compound	space group	method	remark	result
tetragonal RuCo$_{4}$In$_{3}$	#123	GGA-PBEsol	-	volume of the conventional unit cell (8 atoms) 112.1 Å³
rhombohedral SrAuO$_{2}$	#166	LDA	-	volume of the conventional unit cell (hexagonal axes) 224.4 Å³; number of formula units Z 3
rhombohedral SnGe$_{2}$Si$_{2}$	#160	GGA-PBEsol	-	volume of the conventional unit cell (hexagonal axes) 722.7 Å³; number of formula units Z 6
tetragonal Mg$_{2}$PbSiBi$_{4}$	#82	r2SCAN+SOC	-	volume of the conventional unit cell (Z = 2) 583.4 Å³
cubic AuCu	#221	r2SCAN+D3(BJ)-ATM	-	volume of the conventional unit cell 28.77 Å³; number of atoms in the cell 2
rhombohedral MgZn$_{4}$S$_{5}$	#160	MACE-MPA-0 (machine-learned potential)	-	volume of the conventional unit cell (hexagonal axes, 30 atoms) 624.6 Å³
rhombohedral Cs$_{2}$LiErBr$_{6}$	#166	r2SCAN+rVV10	-	volume of the conventional unit cell (hexagonal axes) 1971 Å³; number of atoms in the cell 60; volume per atom 32.85 Å³
MoRh	Pmma	PET-OMAD-S (machine-learned potential)	-	volume of the conventional unit cell 171.0 Å³; number of formula units Z 6
cubic MgY$_{2}$Ag	#225	AM05	-	volume of the conventional unit cell 394.7 Å³; number of formula units Z 4
CaCl2-type SnO2	Pnnm	GGA-PBEsol	-	volume of the conventional unit cell (Z = 2) 73.29 Å³
tetragonal BaPdGe$_{3}$	#107	MS-B86bl	-	volume of the conventional unit cell (Z = 2) 217.4 Å³
monoclinic Li$_{4}$SiGeO$_{6}$	#8	GGA-PBEsol	-	volume of the conventional unit cell 245.4 Å³; number of formula units Z 2
tetragonal Rb$_{8}$KNa$_{15}$Sb$_{8}$Se$_{32}$	#82	HSEsol	-	volume of the conventional unit cell 4054 Å³; number of atoms in the cell 128
body-centered cubic K	-	PET-MAD-S 1.6 (machine-learned potential)	-	volume of the conventional unit cell (2 atoms) 150.8 Å³; volume per atom 75.40 Å³
Na3Cl2Br	I4/mmm	r²SCAN	-	volume of the conventional unit cell 279.1 Å³; number of formula units Z 2
orthorhombic MoNAs	#36	GGA-PBEsol	-	volume of the conventional unit cell 147.4 Å³; number of formula units Z 4; volume per atom 12.28 Å³
rhombohedral Mn$_{2}$SbBi	#166	HSE	-	volume of the conventional unit cell (hexagonal axes) 289.8 Å³; number of formula units Z 3
monoclinic CsCu$_{2}$F$_{5}$	#14	r2SCAN+U	-	volume of the conventional unit cell 492.2 Å³; number of atoms in the cell 32; volume per atom 15.38 Å³
monoclinic BaAg$_{2}$SiS$_{2}$Te$_{2}$	#5	r²SCAN	-	volume of the conventional unit cell 443.4 Å³; number of atoms in the cell 16
tetragonal Lu$_{5}$IrIn$_{4}$	#123	GGA-PBEsol	-	volume of the conventional unit cell 229.2 Å³; number of atoms in the cell 10
rhombohedral La$_{4}$Ag$_{2}$CdGa	#166	BEEF-vdW	-	volume of the conventional unit cell (hexagonal axes) 696.6 Å³; number of formula units Z 3
triclinic PdAlTe$_{4}$	#2	r²SCAN	doubtful: this method may have relaxed the cell to another structure than the given one	volume of the conventional unit cell 159.4 Å³; number of formula units Z 1
3C-Ag	-	AM05	-	volume of the conventional unit cell (4 atoms) 66.60 Å³
tetragonal LaMnZn$_{2}$	#123	PET-OMat-S (machine-learned potential)	-	volume of the conventional unit cell (Z = 1) 79.11 Å³
hexagonal Ti$_{2}$GaN	#194	r²SCAN	-	volume of the conventional unit cell (8 atoms) 103.2 Å³
Co2AlGe	Fm-3m	r²SCAN	-	volume of the conventional unit cell (16 atoms) 184.0 Å³
hexagonal AlBN$_{2}$	#187	rev-vdW-DF2	doubtful: two programs disagree under rev-vdW-DF2	volume of the conventional unit cell (Z = 1) 49.42 Å³; volume per atom 12.36 Å³
SbGaO3	Pnma	PET-OMat-S (machine-learned potential)	-	volume of the conventional unit cell 236.2 Å³; number of formula units Z 4
hexagonal BaNi$_{9}$P$_{5}$	#194	r²SCAN	-	volume of the conventional unit cell (Z = 2) 391.8 Å³
tetragonal V$_{5}$FeSi$_{2}$	#115	r²SCAN	-	volume of the conventional unit cell 98.48 Å³; number of formula units Z 1
monoclinic Mg$_{5}$CoO$_{6}$	#12	r2SCAN+U	-	volume of the conventional unit cell 224.6 Å³; number of formula units Z 2
Sr4As2O	I4/mmm	r2SCAN+rVV10	-	volume of the conventional unit cell (Z = 2) 379.5 Å³